Calculated properties

Calculations on Ba2FeNbO6 (Amm2, orthorhombic) with DFT-PBEsol (remark: another spin order may be lower) yield a magnetic moment per formula unit of 4.32 μB. Calculations on Zr3I2Br4 (Cm, monoclinic) with vdW-DF-cx yield a magnetic moment of 0.00 μB per formula unit.